Nb2Fe (P-3m1), at 2.5 GPa by r2SCAN -> lowest zone-centre optic mode frequency (negative when imaginary) 179.9 cm-1